compound & space group & functional & result \\
\hline
europium tin oxide Eu$_{2}$SnO$_{4}$ & Pbam & DFT-r2SCAN & Eu 5d partial density of states at the Fermi level per eV per Eu atom 0.017; Eu 4f partial density of states at the Fermi level per eV per Eu atom 1.78; Sn 5s partial density of states at the Fermi level per eV per Sn atom 0.021; Sn 5p partial density of states at the Fermi level per eV per Sn atom 0.003; O 2p partial density of states at the Fermi level per eV per O atom 0.021 \\
Sr-Pt-Al compound SrPt$_{2}$Al$_{4}$ & Pnma & DFT-r2SCAN & Sr 4d partial density of states at the Fermi level per eV per Sr atom 0.42; Pt 5d partial density of states at the Fermi level per eV per Pt atom 0.16; Al 3p partial density of states at the Fermi level per eV per Al atom 0.32 \\